Simulation summary

yttrium nickel rhodium boride YNi2RhB (P4/mmm) by DFT-r2SCAN → net magnetic moment μ 0.00 μB/atom
zirconium vanadium telluride Zr2VTe4 (P-1) by DFT-PBEsol → net magnetic moment μ 0.00 μB/atom
Ta2Se (C2/m) by DFT-r2SCAN → net magnetic moment μ 0.00 μB/atom
CuAu-ordered CuAlSe2 (P-4m2) by DFT-r2SCAN → net magnetic moment μ 0.00 μB/atom
iron rhodium oxide Fe3RhO6 (Ia-3) by r²SCAN+U → net magnetic moment μ 0.00 μB/atom
PuCl3 (plutonium(III) chloride) (P63/m) by DFT-PBEsol → net magnetic moment μ 1.25 μB/atom
BaMn2Sb2 (I4/mmm), +3% uniaxial strain along [100] by vdW-DF-C09 (remark: not the ground state) → net magnetic moment μ 1.44 μB/atom
Cu3F2O6Se2 (C2/m) by r²SCAN+rVV10 → net magnetic moment μ 0.00 μB/atom